Compound, Symmetry, Method, Result
C15 Ni2La, -, DFT-PBEsol, unit-cell volume (24 atoms) 378.2 Å³
SrCoNO2, P4/mmm, DFT-PBEsol, unit-cell volume (5 atoms) 54.81 Å³
Mo2Se3Te, "C2/m, #12", PET-OMat-S+D3(BJ) (machine-learned potential), unit-cell volume (24 atoms) 502.5 Å³; volume per atom 20.94 Å³
ZnNiIrTa, "I-4m2, #119", DFT-r2SCAN, unit-cell volume 110.9 Å³; number of atoms in the cell 8
Rh9La3B2As, "P-3m1, #164", DFT-r2SCAN, unit-cell volume (Z = 1) 249.7 Å³
Co2ScBSi, "Fmm2, #42", MACE-MPA-0 (machine-learned potential), unit-cell volume 237.9 Å³; number of atoms in the cell 20
Co2LaGe2, "I4/mmm, #139", DFT (LDA), unit-cell volume 162.5 Å³; number of formula units Z 2
WGdB3, "P21/m, #11", DFT-r2SCAN, unit-cell volume 115.9 Å³; number of formula units Z 2; volume per atom 11.59 Å³